Calculated properties

1. Al2SeS in P-6m2: PBE+D4 conventional cell volume 182.8 Å³, number of atoms in the cell 8
2. tetragonal TiNbO$_4$ in I$\bar{4}$m2: SevenNet-l3i5 (machine-learned potential) conventional cell volume (Z = 2) 152.5 Å³, volume per atom 12.71 Å³